First-principles data

- La2Au4Zn3Ge (P-4m2): DFT (r2SCAN) (remark: metallic, and in good metals electrons carry most of the heat) bulk over shear modulus 4.95, longitudinal sound speed 3.40 km/s, transverse sound speed 1.36 km/s, mean sound speed 1.54 km/s, Debye temperature 166 K, minimum lattice thermal conductivity 0.45 W/(m K)
- CoCu (P3m1): DFT (r2SCAN) (remark: metallic, and in good metals electrons carry most of the heat) bulk over shear modulus 2.46, longitudinal sound speed 5.59 km/s, transverse sound speed 2.87 km/s, mean sound speed 3.22 km/s, Debye temperature 429 K, minimum lattice thermal conductivity 1.3 W/(m K)
- silver mercury tin selenide (Ag4Hg3Sn2Se9) (P1): r2SCAN+rVV10 bulk over shear modulus 3.49, longitudinal sound speed 2.66 km/s, transverse sound speed 1.21 km/s, mean sound speed 1.36 km/s, Debye temperature 135 K, minimum lattice thermal conductivity 0.31 W/(m K)
- TiMnNiAl (F-43m): DFT (r2SCAN) bulk over shear modulus 1.56, longitudinal sound speed 7.44 km/s, transverse sound speed 4.37 km/s, mean sound speed 4.85 km/s, Debye temperature 623 K, minimum lattice thermal conductivity 1.7 W/(m K)